DFT results

* ZnSc15N16 (Im-3m), element: Sc: r2SCAN meta-GGA average Sc 2p3/2 screening shift 1.46 eV